DFT results

Ti5ON4 in R-3m by PBEsol with the coupling to phonons -> linear specific heat coefficient 23.38 mJ/(mol K²)
nickel triphosphide in Im-3 by PBEsol with the coupling to phonons -> linear specific heat coefficient 5.87 mJ/(mol K²)